DFT results

According to DFT-r2SCAN, CsAs3O8 [C2/c] (at 600 K) has a median free path (heat carriers) of 2.6 nm, a median speed (heat carriers) of 2.0 km/s and a median lifetime (heat carriers) of 1.3 ps.

According to DFT-r2SCAN, EuAl3(BO3)4 (europium aluminium borate) [No. 5] (T = 300 K) has a median free path (heat carriers) of 7.4 nm, a median speed (heat carriers) of 3.1 km/s and a median lifetime (heat carriers) of 2.3 ps.

At the r²SCAN+rVV10 level, botallackite (tribasic copper chloride) (T = 300 K) shows a median free path (heat carriers) of 16 nm, a median speed (heat carriers) of 2.5 km/s and a median lifetime (heat carriers) of 6.4 ps.

According to r²SCAN+rVV10, GeSb [C2/m] (at 600 K) has a median free path (heat carriers) of 32 nm, a median speed (heat carriers) of 1.7 km/s and a median lifetime (heat carriers) of 18 ps.

At the DFT-r2SCAN level, Mn4RhS8 [No. 12] (T = 300 K) shows a median free path (heat carriers) of 39 nm, a median speed (heat carriers) of 2.8 km/s and a median lifetime (heat carriers) of 13 ps.

At the DFT-r2SCAN level, STAS (Sr3Al3TaSi2O14) (T = 300 K) shows a median free path (heat carriers) of 20 nm, a median speed (heat carriers) of 2.8 km/s and a median lifetime (heat carriers) of 6.5 ps.

At the r²SCAN+U level, CoPdPt2O6 [No. 65] (T = 300 K) shows a median free path (heat carriers) of 94 nm, a median speed (heat carriers) of 3.1 km/s and a median lifetime (heat carriers) of 26 ps.

At the DFT-r2SCAN level, Sr5Au2O8 [No. 139] (T = 600 K) shows a median free path (heat carriers) of 9.5 nm, a median speed (heat carriers) of 2.8 km/s and a median lifetime (heat carriers) of 3.2 ps.

According to DFT-r2SCAN, Al4CON2 [No. 121] (T = 600 K) has a median free path (heat carriers) of 27 nm, a median speed (heat carriers) of 5.7 km/s and a median lifetime (heat carriers) of 4.5 ps.

At the DFT-r2SCAN level, Sr6YGa(BO3)6 [No. 148] (T = 300 K) shows a median free path (heat carriers) of 23 nm, a median speed (heat carriers) of 3.0 km/s and a median lifetime (heat carriers) of 6.1 ps.

According to DFT-r2SCAN, NaBrO3 [P213] (at 300 K) has a median free path (heat carriers) of 11 nm, a median speed (heat carriers) of 2.1 km/s and a median lifetime (heat carriers) of 4.9 ps.

At the DFT-r2SCAN level, InAl11O17 [No. 194] (T = 300 K) shows a median free path (heat carriers) of 19 nm, a median speed (heat carriers) of 4.9 km/s and a median lifetime (heat carriers) of 4.0 ps.

According to r²SCAN+U, MnHfSnO6 [No. 102] (T = 600 K) has a median free path (heat carriers) of 29 nm, a median speed (heat carriers) of 3.2 km/s and a median lifetime (heat carriers) of 8.1 ps.

At the r²SCAN+U level, Ca3Mn2Si4O14 [No. 15] (T = 300 K) shows a median free path (heat carriers) of 9.1 nm, a median speed (heat carriers) of 2.8 km/s and a median lifetime (heat carriers) of 2.6 ps.

At the DFT-r2SCAN level, ZnInCrS4 [No. 74] (T = 300 K) shows a median free path (heat carriers) of 160 nm, a median speed (heat carriers) of 2.8 km/s and a median lifetime (heat carriers) of 44 ps.

According to DFT-r2SCAN, ZnB4O7 (zinc tetraborate) [No. 63] (T = 300 K) has a median free path (heat carriers) of 130 nm, a median speed (heat carriers) of 5.3 km/s and a median lifetime (heat carriers) of 20 ps.

At the r²SCAN+rVV10 level, Ca2Ga2Se2S3 [No. 164] (T = 600 K) shows a median free path (heat carriers) of 25 nm, a median speed (heat carriers) of 2.4 km/s and a median lifetime (heat carriers) of 9.4 ps.

According to DFT-r2SCAN, Ag2Sc2ZrS6 [No. 162] (T = 300 K) has a median free path (heat carriers) of 2.1 nm, a median speed (heat carriers) of 2.2 km/s and a median lifetime (heat carriers) of 0.89 ps.

According to DFT-r2SCAN, InIrSe3 [C2/m] (at 300 K) has a median free path (heat carriers) of 130 nm, a median speed (heat carriers) of 2.1 km/s and a median lifetime (heat carriers) of 56 ps.

According to DFT-r2SCAN, BaCuScS3 [No. 63] (T = 600 K) has a median free path (heat carriers) of 7.7 nm, a median speed (heat carriers) of 2.7 km/s and a median lifetime (heat carriers) of 3.8 ps.

At the DFT-r2SCAN level, 6H-perovskite Ba3MgRu2O9 (T = 600 K) shows a median free path (heat carriers) of 12 nm, a median speed (heat carriers) of 2.6 km/s and a median lifetime (heat carriers) of 4.0 ps.

According to DFT-r2SCAN, FeB2 [Pnma] (at 300 K) has a median free path (heat carriers) of 80 nm, a median speed (heat carriers) of 5.9 km/s and a median lifetime (heat carriers) of 12 ps.

At the DFT-r2SCAN level, TaRh2 [Pnma] (at 600 K) shows a median free path (heat carriers) of 4.4 nm, a median speed (heat carriers) of 1.9 km/s and a median lifetime (heat carriers) of 2.3 ps.

According to DFT-r2SCAN, Ca3VN3 [No. 63] (T = 600 K) has a median free path (heat carriers) of 16 nm, a median speed (heat carriers) of 3.9 km/s and a median lifetime (heat carriers) of 2.9 ps.

At the DFT-r2SCAN level, BiGa2Al(BO3)4 [No. 5] (T = 600 K) shows a median free path (heat carriers) of 8.0 nm, a median speed (heat carriers) of 2.6 km/s and a median lifetime (heat carriers) of 3.5 ps.

At the DFT-r2SCAN level, MgSnTeO6 [No. 163] (T = 300 K) shows a median free path (heat carriers) of 39 nm, a median speed (heat carriers) of 3.3 km/s and a median lifetime (heat carriers) of 11 ps.

At the r²SCAN+rVV10 level, CaYBiSe4 [P2/m] (at 600 K) shows a median free path (heat carriers) of 11 nm, a median speed (heat carriers) of 1.8 km/s and a median lifetime (heat carriers) of 7.2 ps.

According to DFT-r2SCAN, BaCa2MgSi2O8 [P-3] (at 300 K) has a median free path (heat carriers) of 11 nm, a median speed (heat carriers) of 2.8 km/s and a median lifetime (heat carriers) of 4.9 ps.

According to r²SCAN+rVV10, CaSnSe3 [No. 148] (T = 600 K) has a median free path (heat carriers) of 14 nm, a median speed (heat carriers) of 1.9 km/s and a median lifetime (heat carriers) of 6.3 ps.

At the r²SCAN+rVV10 level, 2H-tin(IV) sulfide [No. 164] (T = 600 K) shows a median free path (heat carriers) of 29 nm, a median speed (heat carriers) of 3.1 km/s and a median lifetime (heat carriers) of 7.9 ps.

According to DFT-r2SCAN, Co5FeS8 [No. 216] (T = 600 K) has a median free path (heat carriers) of 48 nm, a median speed (heat carriers) of 3.3 km/s and a median lifetime (heat carriers) of 12 ps.

At the DFT-r2SCAN level, BiNbO4 (bismuth orthoniobate) [No. 15] (T = 300 K) shows a median free path (heat carriers) of 1.2 nm, a median speed (heat carriers) of 2.2 km/s and a median lifetime (heat carriers) of 0.75 ps.